Calculations on intermetallic NbRhCo2 (P4/mmm) with LDA yield a unit cell volume (4 atoms) of 48.79 Å³.
Calculations on Ta2IrAl3 (P63/mmc) with PET-OMat-S (machine-learned potential) yield a unit cell volume (12 atoms) of 185.8 Å³ and a volume per atom of 15.49 Å³.
Calculations on intermetallic AgPtCu10 (I4/mmm) with SevenNet-0 (machine-learned potential) yield a unit cell volume of 304.7 Å³ and a number of atoms in the cell of 24.
With r²SCAN, we obtain for the manganese platinum arsenide Mn3PtAs2 (I-42d) a unit cell volume of 411.1 Å³ and a number of formula units Z of 4.
With r²SCAN, we obtain for ceria (CeO2) (Fm-3m) a unit cell volume (12 atoms) of 160.8 Å³.
Calculations on Mg2GeSiN4 (Pc) with PET-MAD-S 1.6 (machine-learned potential) yield a unit cell volume (16 atoms) of 178.9 Å³.
With PBE+D3(BJ), we obtain for SnZnSeTe (R3m) a unit cell volume (hexagonal axes, 12 atoms) of 358.0 Å³.
Calculations on Sr2AsBr (R-3m) with GGA-PBEsol yield a unit cell volume (hexagonal axes, 12 atoms) of 384.7 Å³.
Calculations on the lead tin sulfide PbSnS2 (R-3m) with AM05 yield a unit cell volume (hexagonal axes) of 297.1 Å³, a number of atoms in the cell of 12 and a volume per atom of 24.76 Å³.
Calculations on Mn6GaSn (P4/mmm) with HSE06 (remark: not the ground state; doubtful) yield a unit cell volume (Z = 1) of 144.8 Å³.
Calculations on the tungsten arsenide WAs (P6_3mc) with GGA-PBEsol yield a unit cell volume (Z = 2) of 67.46 Å³ and a volume per atom of 16.87 Å³.
With HSE06, we obtain for Zn5Cu4 (I4/mmm) a unit cell volume (Z = 2) of 238.2 Å³.
With GGA-PBEsol, we obtain for the tin silicide SnSi7 (Pmm2) a unit cell volume of 172.5 Å³ and a number of formula units Z of 1.
Calculations on the yttrium nitride Y5N (R-3m) with HSE06 yield a unit cell volume (hexagonal axes) of 485.0 Å³ and a number of formula units Z of 3.
Calculations on Cs4HBrCl2 (P2/m) with r2SCAN+rVV10 yield a unit cell volume of 330.6 Å³ and a number of atoms in the cell of 8.
Calculations on NaHClF (Pmn21) with LDA yield a unit cell volume (8 atoms) of 114.3 Å³ and a volume per atom of 14.29 Å³.
With r2SCANh, we obtain for Bi2Mo2O9 (Pbcn) a unit cell volume (52 atoms) of 707.7 Å³.
Calculations on Zn3S2Se (P63mc) with SevenNet-l3i5 (machine-learned potential) yield a unit cell volume (Z = 2) of 256.9 Å³ and a volume per atom of 21.41 Å³.
With GGA-PBEsol, we obtain for intermetallic W3Ni (Pm-3m) a unit cell volume (Z = 1) of 57.55 Å³.
With GGA-PBEsol, we obtain for the cesium rubidium lead iodide Cs3RbPb4I12 (Pm) a unit cell volume of 865.6 Å³ and a number of atoms in the cell of 20.
Calculations on spinel ZnCr2S4 (Fd-3m) with r2SCANh yield a unit cell volume (Z = 8) of 1001 Å³.
With PET-OMat-S (machine-learned potential), we obtain for intermetallic MgPd4Zn4 (I4/mmm) a unit cell volume of 269.8 Å³, a number of formula units Z of 2 and a volume per atom of 14.99 Å³.
Calculations on intermetallic Fe5Co3 (Cmmm) with GGA-PBE yield a unit cell volume of 183.4 Å³ and a number of atoms in the cell of 16.
Calculations on the gadolinium scandium zinc nitride GdSc2ZnN (P4/mmm) with MACE-MPA-0 (machine-learned potential) yield a unit cell volume (5 atoms) of 93.42 Å³.